Calculated properties

compound & symmetry & method & result \\
\hline
cubic Al$_{3}$Ca$_{4}$LiN$_{6}$ & Im$\bar{3}$m & SCAN+rVV10 & cell volume V (28 atoms) 441.2 Å³ \\
rhombohedral GaBi$_{2}$Te$_{3}$Cl$_{3}$ & R$\bar{3}$ & r2SCAN+rVV10 & cell volume V (hexagonal axes, 54 atoms) 1642 Å³ \\
tetragonal Al$_{2}$Y$_{11}$Ge$_{8}$ & I4/mmm & DFT-r2SCAN & cell volume V (84 atoms) 1980 Å³ \\
rhombohedral RuSc$_{2}$PbO$_{6}$ & R3 & DFT-r2SCAN & cell volume V (hexagonal axes) 380.3 Å³; number of atoms in the cell 30; volume per atom 12.68 Å³ \\